formula	symmetry	theory	unsigned on-site spin magnetic moment (Co, w/ SOC) [μB]	total spin magnetic moment with spin-orbit coupling [μB per formula unit]
Co6YbGe6	P6/mmm, hexagonal	r²SCAN	1.02	0.06